Calculated properties

| crystal | space group | functional | remark | result |
|---|---|---|---|---|
| BaFeLaO6Ti | I-4 | DFT-r2SCAN | not the ground state | net magnetic moment 5.0 μB/formula unit |
| AsB5N4 | P-3m1 | r2SCAN+rVV10 | - | net moment per formula unit 0.00 μB |
| BaIn2F8 | C2/m | DFT-r2SCAN | - | total spin moment per formula unit 0.00 μB |
| tetragonal BaO2 | I4/mmm | r2SCAN+rVV10 | - | total magnetic moment per formula unit 0.00 μB |
| AlCoCu2Ti | Cmcm | DFT-r2SCAN | another spin order may be lower | net moment per formula unit 0.85 μB |
| F5Ga2Li | C2 | DFT-r2SCAN | - | magnetic moment per formula unit 0.00 μB |
| MnSi3Th | I4mm | DFT-PBE | - | magnetic moment 0.00 μB/formula unit |
| GdPaPt2 | P2_1/m | DFT-r2SCAN | the magnetic order is undecided | total magnetic moment 7.5 μB per formula unit |
| C3Ca3Cl2 | Cmcm | r2SCAN+rVV10 | - | net magnetic moment 0.00 μB/formula unit |
| AgRh3Se8 | R-3 | r2SCAN+rVV10 | - | total spin moment per formula unit 0.00 μB |
| C2CrTi | P4/mmm | DFT-PBEsol | another spin order may be lower | total spin moment per formula unit 1.22 μB |
| marcasite CrSb2 | - | DFT-PBEsol | other calculations of this phase find no net moment | magnetic moment per formula unit 2.01 μB |
| TiBi2H | R3m | DFT-r2SCAN | - | total spin moment 0.00 μB per formula unit |
| K7Au2O3I3 | Amm2 | DFT-r2SCAN | - | total magnetic moment 0.00 μB/formula unit |
| AsTe3Y4 | Cmmm | DFT-PBEsol | - | total spin moment 0.00 μB/formula unit |
| CuIrNi2 | Pmm2 | DFT-r2SCAN | - | total spin moment 1.46 μB per formula unit |
| HfTi2WO8 | Imm2 | r2SCAN+rVV10 | another spin order may be lower | magnetic moment 2.00 μB per formula unit |
| In7Se4Te8Tl | P1 | r2SCAN+rVV10 | - | magnetic moment per formula unit 0.00 μB |
| Ni5Sr | P6/mmm | DFT-r2SCAN | - | net moment 2.59 μB/formula unit |
| GdMn2O5Sr | I4/mmm | PBE+U | another spin order may be lower | magnetic moment 2.00 μB/formula unit |
| NiSn(BO3)2 | R-3 | r2SCAN+U | the magnetic order is undecided | magnetic moment 2.0 μB/formula unit |
| Cl3F6HOPSb | Pnma | r2SCAN+rVV10 | - | total spin moment per formula unit 0.00 μB |
| Al4Ge9SiO26 | P1 | r2SCAN+rVV10 | - | net magnetic moment 0.00 μB/formula unit |
| AlCoNi6 | P4/mmm | DFT-r2SCAN | - | net magnetic moment 5.31 μB/formula unit |